Simulation summary

LiLaEuS₃ in No. 12 by DFT-r2SCAN => energy above the ground-state hull 50 meV atom⁻¹, cohesive energy Ec 4.96 eV/atom, total DOS at the Fermi energy 0.27 per eV per atom, band value of the electronic specific heat coefficient 3.84 mJ/(mol K²), ρ 4.57 g/cm³